Computed values

monoclinic Sn₂Ge₂SSe₃ (Pm, monoclinic), +3% biaxial (001) strain at constant perpendicular cell length by rVV10 (remark: without LO-TO splitting) -> highest optical phonon frequency at Γ 236 cm^-1
tetragonal Mg₂HgZnSe₄ (I4̄2m, tetragonal) by r2SCAN+rVV10 (remark: without LO-TO splitting) -> highest optical phonon frequency at Γ 292 cm^-1
triclinic BaBSe₃ (P1, triclinic), constrained to the BaBS₃ lattice by r²SCAN (remark: without LO-TO splitting) -> highest optical phonon frequency at Γ 856 cm^-1
double perovskite Sr₂YMoO₆ by r2SCAN+U (remark: without LO-TO splitting) -> highest optical phonon frequency at Γ 779 cm^-1
Mg3AlN3 (P4/mmm) by SevenNet-0 (machine-learned potential) (remark: without LO-TO splitting) -> highest optical phonon frequency at Γ 865 cm^-1
hexagonal CuSnBi (P6₃mc, hexagonal), under 4 GPa by HSE06 (remark: doubtful: it relaxed to a cell whose proportions differ from the given one's by over 8%; without LO-TO splitting) -> highest optical phonon frequency at Γ 164 cm^-1
tetragonal Sc₄In₂BN₇ (I4mm, tetragonal) by MACE-MPA-0 (machine-learned potential) (remark: without LO-TO splitting) -> highest optical phonon frequency at Γ 1082 cm^-1
hexagonal Mg₂CdBN₃ (P6₃/mmc, hexagonal) by AM05 (remark: without LO-TO splitting) -> highest optical phonon frequency at Γ 1771 cm^-1
orthorhombic Cd₂Sn₂SSe₃ (Pmm2, orthorhombic) by PBEsol (remark: without LO-TO splitting) -> highest optical phonon frequency at Γ 183 cm^-1
VPd2Au (P4/mmm) by HSE06 (remark: without LO-TO splitting) -> highest optical phonon frequency at Γ 266 cm^-1
rhombohedral Au₂GaSb (R3m, rhombohedral) by PBEsol (remark: without LO-TO splitting) -> highest optical phonon frequency at Γ 148 cm^-1
HZO (Pc, monoclinic) by r²SCAN (remark: without LO-TO splitting) -> highest optical phonon frequency at Γ 759 cm^-1